dinickel germanide (P6₃/mmc) / DFT (r2SCAN) / mean energy of a set of vacancies: -0.14 eV
Mo₄Ta (I4/m) / DFT (r2SCAN) / mean energy of a set of vacancies: 3.80 eV